DFT results

With PET-OMAD-S (machine-learned potential), we obtain for AlC₂Ta₃ MAX phase a unit-cell volume of 156.9 Å³ and a number of formula units Z of 2.

Calculations on Hf3Ti2W in Cmmm with LDA yield a unit-cell volume of 217.2 Å³ and a number of atoms in the cell of 12.

Calculations on Th3ZrO8 in Pm-3m with r2SCAN yield a unit-cell volume (12 atoms) of 164.6 Å³ and a volume per atom of 13.72 Å³.

Calculations on NbS₈Ta₂V in Pmm2 with r²SCAN+D3(BJ) yield a unit-cell volume (Z = 1) of 230.5 Å³ and a volume per atom of 19.21 Å³.

Calculations on Ba2ZrPbO6 in P4/mmm with PBEsol yield a unit-cell volume (Z = 1) of 151.0 Å³.

Calculations on Ag₄Ba₃CaF₄Se₂Te₂ in I4mm with PBEsol yield a unit-cell volume of 704.5 Å³ and a number of formula units Z of 2.

Calculations on C₃GeSn₄ in P4̄3m with PBE yield a unit-cell volume of 154.6 Å³, a number of formula units Z of 1 and a volume per atom of 19.32 Å³.

Calculations on La₃PS₆ in Cmc2₁ with r²SCAN+rVV10 yield a unit-cell volume of 1076 Å³ and a number of formula units Z of 4.

Calculations on Zn5Ir6Al in Immm with HSE06 yield a unit-cell volume of 324.9 Å³ and a number of atoms in the cell of 24.

Calculations on BaOs₂Si₂ in Fddd with revTPSS yield a unit-cell volume of 804.8 Å³ and a number of atoms in the cell of 40.

Calculations on CaO₄S in Cmcm with PBE yield a unit-cell volume of 318.5 Å³ and a number of formula units Z of 4.

With r2SCAN, we obtain for Ti3P in Pm-3n a unit-cell volume of 117.9 Å³, a number of atoms in the cell of 8 and a volume per atom of 14.74 Å³.

With r²SCAN+rVV10, we obtain for half-Heusler HfNiSn in F-43m a unit-cell volume of 222.1 Å³ and a number of atoms in the cell of 12.

With PET-OMat-S (machine-learned potential), we obtain for BeSe₂Zn in Cm a unit-cell volume (16 atoms) of 324.8 Å³.

With r2SCAN, we obtain for Hg₃La₄Ni₂ in P2/m a unit-cell volume (Z = 1) of 228.9 Å³.

With r2SCAN, we obtain for In₂MnNi₂ in P3̄m1 a unit-cell volume (5 atoms) of 82.00 Å³.